AcTe<sub>6</sub>Tl<sub>3</sub>Y<sub>2</sub> in C2/m | SOGGA11-X (remark: doubtful: it includes the strain energy of another functional's geometry) | energy of mixing ΔE<sub>mix</sub> (reference states: AcTlTe<sub>2</sub> and YTlTe<sub>2</sub>, both in space group R-3m) 9.942 meV atom⁻¹